Formula & Space group & Theory & Remark & Result \\
\hline
NaTe & C2/m & r2SCAN & - & unit cell volume (8 atoms) 246.0 Å³ \\
La2Au2AlInGa4 & Pmm2 & WC & - & unit cell volume 210.5 Å³; number of formula units Z 1 \\
ScAlGa$_2$O$_6$ & R3 & PBEsol & - & unit cell volume (hexagonal axes, Z = 3) 296.9 Å³ \\
MoPdGe & P$\bar{6}$2m & r2SCAN & - & unit-cell volume 136.1 Å³; number of atoms in the cell 9 \\
Ru$_2$GeAl & P4/mmm & optB86b-vdW & - & cell volume 53.91 Å³; number of atoms in the cell 4 \\
Cu2CdGeSe2Te2 & Fmm2 & PBEsol & - & unit cell volume (32 atoms) 806.7 Å³ \\
TlAlF$_4$ & C2/c & r2SCAN & - & unit-cell volume 326.9 Å³; number of formula units Z 4 \\
WNi & P4/mmm & LDA & - & conventional cell volume (2 atoms) 25.22 Å³; volume per atom 12.61 Å³ \\
TaWGe$_4$ & P4/mmm & PET-MAD-S 1.6 (machine-learned potential) & - & volume of the unit cell (6 atoms) 92.98 Å³ \\
Rb$_2$FeSe$_2$ & Ibam & r2SCAN+rVV10 & - & unit cell volume (20 atoms) 621.8 Å³; volume per atom 31.09 Å³ \\
Cd$_4$ZnS$_4$Te & I$\bar{4}$m2 & HSE06 & - & cell volume 520.5 Å³; number of formula units Z 2 \\
Sb & Pm-3m & rSCAN & doubtful: the k-mesh, or the interpolation on it, may be too coarse & unit-cell volume 29.68 Å³; number of atoms in the cell 1 \\